CaMnOS (space group No. 36) by r²SCAN -> closest Mn–O contact distance 1.95 angstrom, closest Ca–O contact distance 2.29 angstrom, closest Mn–S contact distance 2.44 angstrom
Sr2FeRuO6 (space group No. 225) by r²SCAN+U -> closest Ru–O contact distance 1.94 angstrom, closest Fe–O contact distance 1.99 angstrom, closest Sr–O contact distance 2.78 angstrom